Q: What does r²SCAN+rVV10 give for CuC3NH4I [P-1, No. 2]?
A: The exfoliation energy per unit area is 14.3 meV/Å^2, the exfoliation energy E_exf is 26 meV/atom and the ionization potential (IP) of the isolated layer is 4.51 eV.

Q: What does r²SCAN+U+rVV10 give for Cl1 Co2 F3 [C2/m, No. 12]?
A: The m*_DOS,h is 7.5 m₀, the effective density of states in the valence band at room temperature is 5.2e+20 per cm³ and the energy separation to the next valence band of the same spin is 0.17 eV.

Task: estimate the r2SCAN meta-GGA result for B4 Be2 Zr3 [C2/m, No. 12].
Answer: reflectivity at 450 nm 39 %, reflectivity at 550 nm 39 %, reflectivity at 633 nm 38 % and reflectivity at 650 nm 39 %

Q: What does OFR2 give for Hg2ZnS2Se [I4mm] (on the lattice of Cd2ZnS2Se)?
A: The DOS within ~0.2 eV of EF is 0.351 states/eV per atom.

Task: estimate the r2SCAN meta-GGA result for nickel-silicon-phosphorus amorphous alloy (71 at.% Ni, 6 at.% Si and 23 at.% P) (remark: a learned potential made the glass).
Answer: harmonic specific heat at 500 K 0.473 J/g·K and harmonic specific heat at 600 K 0.479 J/g·K

Task: estimate the DFT (PBEsol) result for Hf2 Si1 [Pnma, No. 62].
Answer: DOS within ~0.4 eV of EF 0.851 states/eV per atom, isotropic shear modulus μ (Hill approximation) 62.19 GPa, isotropic Young's modulus in the Voigt–Reuss–Hill (VRH) scheme 162.6 GPa, relative energy vs. the I4/mcm polymorph 155.2 meV/atom, νH 0.307 and longitudinal wave velocity of the polycrystalline aggregate 4.408 km s⁻¹

Task: estimate the r2SCAN meta-GGA result for Co1 Ni1 Sc2 [Amm2, No. 38].
Answer: ħω_p 2.39 eV, Fermi velocity vF (rms) 2.13 ×10⁵ m/s, ρλ 21.8 ×10⁻¹⁶ Ω m², lowest Drude plasma frequency 1.55 eV, maximum plasma frequency 3.01 eV and ρλ along the most favorable axis 16.0 ×10⁻¹⁶ Ω m²

Q: What does HSE06 hybrid DFT give for the (11-20) surface of PtPd [P-6m2] (4.1 Å film) (remark: doubtful: it includes the strain energy of another functional's geometry)?
A: The surface formation energy is 1.83 J/m².

Q: What does r2SCAN meta-GGA give for Ni6 Sc5 Y1 [Cmmm, No. 65]?
A: The bandwidth of hyperbolic dispersion is 0.00 eV and the mean imaginary part of the interband dielectric function from 800 to 2500 nm is 13.

Q: What does r2SCAN meta-GGA give for Mo5 Sb1 V6 [Immm, No. 71]?
A: The 400–700 nm absorption cross section per volume of a sphere in water in the small-particle limit is 8.8 μm²/μm³ and the 700–1350 nm absorption cross section per volume of a sphere in water in the small-particle limit is 3.2 μm²/μm³.

Q: What does r2SCAN meta-GGA give for Co1 Sn3 Ti5 [P63/mcm, No. 193]?
A: The bulk resistivity times mean free path along the axis where the product is largest is 32.5 ×10⁻¹⁶ Ω m² and the transport spin polarization is 1 %.

Task: estimate the HSE06+D3(BJ) result for Ge1 S1 Se1 [Pmmn, No. 59] (4 + 4 superlattice).
Answer: strong-absorption onset (α = 10 μm⁻¹) 3.679 eV, optical reflectance for 589 nm light 21.32 %, n at 589 nm 2.713, imaginary part of the refractive index at 589 nm 0.075, n at 193 nm 2.380 and imaginary part of the refractive index at 193 nm 2.056

Q: What does r²SCAN+rVV10 give for Fm-3m LaMg3(111) on Im-3m W(111), fit 3?
A: The shortest nearest-neighbor distance across the interface is 2.99 Å.

Q: What does r2SCAN meta-GGA give for Pd3Sn/boron arsenide (001)?
A: The interface energy per unit area is 0.88 J/m².

Task: estimate the r2SCAN meta-GGA result for N3 Ti4 [Cmmm, No. 65].
Answer: shear modulus 127 GPa, elastic modulus (E) 325 GPa, Poisson coefficient 0.27, D_calc 5.17 g/cm^3, incompressibility K 240 GPa and universal anisotropic index 0.11

Q: What does HSE06 hybrid DFT give for the Sb–Cl complex (Sb_Si–Cl_i) in diamond cubic Si (remark: Sb_Si–Cl_i(+2) is lower with its parts further apart)?
A: The metastable double donor level (1+/2+) above Ev is 0.70 eV and the metastable double donor level (1+/2+) below Ec is 0.44 eV.

Q: What does DFT (PBEsol) give for Mg4HgZnTe6 [P3m1] (on the lattice of Cd4HgZnTe6)?
A: The lowest optical-branch frequency at the BZ center (negative for an imaginary mode) is 17.47 cm^-1.

Task: estimate the r2SCAN meta-GGA result for Bi1 Pd4 Sr1 [F-43m, No. 216].
Answer: reflectivity at 450 nm 51 %, reflectivity at 550 nm 54 %, reflectivity at 633 nm 67 % and reflectivity at 650 nm 66 %

Task: estimate the r²SCAN+rVV10 result for Cd1 S1 [P63mc, No. 186] (at 300 K).
Answer: κL,a 9.1 W/m-K, lattice thermal conductivity along the b axis 9.1 W/m-K and κL,c 8.7 W/m-K
When Cd1 S1 (greenockite, P63mc) is measured, the thermal conductivity is 14 W/(m K) (in the basal plane) and the thermal conductivity is 16 W/(m K) (along c).

Q: What does r2SCAN meta-GGA give for Ag2 Ge4 La3 Pt2 [Immm, No. 71]?
A: The shear modulus is 37.1 GPa, the elastic modulus (E) is 98.7 GPa, the Poisson coefficient is 0.33, the D_calc is 8.96 g/cm^3, the incompressibility K is 95.0 GPa and the universal anisotropic index is 0.14.

Task: estimate the r2SCAN meta-GGA result for Ti2Ni2Ir2ZnAl [P-4m2].
Answer: computed band gap with SOC 0.00 eV

Task: estimate the r²SCAN with spin–orbit coupling result for Br6 La1 Pb1 Tl1 [P-31c, No. 163].
Answer: spin splitting of the valence band 0.00 meV, valence-band spin-splitting constant 0.00 eV Å, SOC-induced conduction-band spin splitting 0.00 meV and spin-splitting parameter α of the conduction band 0.00 eV Å

Q: What does r²SCAN+rVV10 give for As4 La5 Se1 [Immm, No. 71]?
A: The shear modulus is 43.9 GPa, the elastic modulus (E) is 110 GPa, the Poisson coefficient is 0.25, the D_calc is 6.11 g/cm^3, the incompressibility K is 73.0 GPa and the universal anisotropic index is 1.0.

Task: estimate the HSE06 with spin–orbit coupling result for As4 Ge1 Si1 Zn2 [I-4, No. 82].
Answer: intrinsic Seebeck coefficient at 900 K -222 μV/K

Task: estimate the r²SCAN+rVV10 result for trirutile magnesium antimonate (001) deposited on tetragonal zinc diphosphide (001).
Answer: W_sep 1.65 J/m², shortest nearest-neighbor distance across the interface 1.55 Å and interfacial dipole shift 1.12 eV

Task: estimate the r2SCAN meta-GGA result for Co1 Fe1 [Fd-3m, No. 227].
Answer: computed band gap 0.00 eV
When Co1 Fe1 (phase not stated) is measured, the band gap is 0 eV (metallic, no gap).

Q: What does r2SCAN meta-GGA give for Ag2 Al1 Ga1 O4 [I-4, No. 82] (remark: signs depend on the cell's orientation)?
A: The ionic part of the EO coefficient r63 is 4.17 pm/V, the ionic part of the EO coefficient r41 is 0.03 pm/V, the ionic part of the EO coefficient r13 is 0.26 pm/V and the ionic part of the EO coefficient r51 is 0.22 pm/V.

Q: What does r2SCAN meta-GGA give for the (110) surface of C15 HfW2 [Fd-3m] (ending in half a plane of W over HfW)?
A: The surface formation energy is 3.33 J/m².

Task: estimate the MS0 result for La2OsRhSi4 [Amm2].
Answer: DOS within ~0.2 eV of EF 0.396 states/eV per atom

Task: estimate the r2SCAN meta-GGA result for YIn2GaN4 [P-42m].
Answer: mh* (harmonic average over directions) 1.172 m₀

Task: estimate the r2SCAN meta-GGA result for B12 La1 Sr1 [Fm-3m, No. 225] (remark: metallic, and in good metals electrons carry most of the heat).
Answer: bulk-to-shear modulus ratio 1.28, longitudinal sound velocity 9.16 km s⁻¹, transverse speed of sound 5.67 km s⁻¹, Debye sound velocity vD 6.25 km s⁻¹, ΘD 855 K and κ_min 2.4 W/m-K

Task: estimate the r2SCAN meta-GGA result for Pt1 Y2 Zn1 [Fm-3m, No. 225].
Answer: total DOS at the Fermi energy calculated with SOC 0.41 per eV per atom and cohesive energy with SOC 4.53 eV per atom